DFT results

InP(110)/GdAlO3(100) junction by r²SCAN+rVV10 => work of separation 0.75 J/m², shortest distance across 1.69 Å, interface dipole 0.60 eV